Within r2SCAN+rVV10, La2NiSb(001) (Pnma) (terminated by La over Sb) is found to have a mean in-plane tensile surface stress of 0.4 N/m.
Within PET-OMat-S (machine-learned potential), CdInAsTe (R3m) is found to have a cell volume per atom of 32.9 Å3/atom.
Within r2SCAN shifted to the HSE06 gap, K9Y3Si12O32F2 (P-1) is found to have a static refractive index n(0) of 1.55, an ε∞ of 2.40, an index of refraction at 589 nm of 1.56, a long-wavelength birefringence of 0.011, a birefringence Δn at 589 nm of 0.011 and an Abbe coefficient of 72.
Sn2PtS3Se3 (Cm) (-1% (001) biaxial strain) was studied in rVV10, where its lowest q = 0 optical phonon frequency ν_opt (minus sign if imaginary) equals 50.66 cm^-1.
Within HSE06, BaCa2(AsO4)2 (R-3) is found to have a computed bandgap energy of 5.99 eV.
Within r2SCAN, diffusion of interstitial Ta in 3C-silicon carbide (net charge +4, unpaired electrons: 1) is found to have a migration barrier in all three dimensions of 2.41 eV.
Within r2SCAN, Y3InBi4 (Pm-3m) is found to have a calculated density of 7.93 g/cm^3, a formation energy ΔEcp relative to the most competing phases of 100 meV per atom, an energy of cohesion of 3.75 eV atom⁻¹ and a density of states at the Fermi level of 0.30 per eV per atom.
GdCoH3 (Cmcm) was studied in r2SCAN, where its heat of formation equals -0.51 eV atom⁻¹.
Within HSE06, a B_Ga-V_Ga pair in gallium nitride (remark: B_Ga–v_Ga(+2) can rearrange into a lower defect; the host may rearrange around B_Ga–v_Ga(+2); B_Ga–v_Ga can rearrange into a lower defect; shallow levels aren't counted) is found to have a highest stable q of 2 e.
Cs2CuSbSe4 (Fddd) was studied in r2SCAN, where its calculated density equals 4.53 g/cm^3 and its energy of cohesion equals 3.00 eV atom⁻¹.
Within r2SCAN and r2SCAN+rVV10, Sr3Te2Se (P-3m1) is found to have a static dielectric constant of 10.3.
CuZn5 (Amm2) was studied in r2SCAN, where its unscreened plasma frequency equals 8.09 eV, its root-mean-square Fermi velocity equals 13.6 ×10⁵ m/s, its ρ0λ product equals 10.5 ×10⁻¹⁶ Ω m², its smallest principal plasma frequency equals 7.86 eV, its maximum plasma energy ħω_p equals 8.23 eV and its ρλ product along the best axis equals 10.2 ×10⁻¹⁶ Ω m².
Within HSE06, L12 MnNi3 (Pm-3m) (+2% uniaxial strain along [110], other dimensions held) is found to have a lowest q = 0 optical phonon frequency ν_opt (minus sign if imaginary) of 195.9 cm^-1.
Within r2SCAN, Zn3Se2Te (C222) is found to have a lowest q = 0 optical phonon frequency ν_opt (minus sign if imaginary) of 52.31 cm^-1, a κl,avg (300 K) of 3.962 W/m·K and an orientation-averaged phonon thermal conductivity at 300 K for isotopically pure material of 4.019 W/m·K.
Within WC, Pt4Cu3 (R3) (-1.5% uniaxial strain along [1-100]) is found to have a D(E) averaged from about 0.2 eV below to about 0.2 eV above EF of 0.815 states/eV per atom.
Within r2SCAN shifted to the HSE06 gap, CsCa(NO2)3 (R3) is found to have a static refractive index n(0) of 1.63, an ε∞ of 2.64, an index of refraction at 589 nm of 1.65, a long-wavelength birefringence of 0.021, a birefringence Δn at 589 nm of 0.023 and an Abbe coefficient of 38.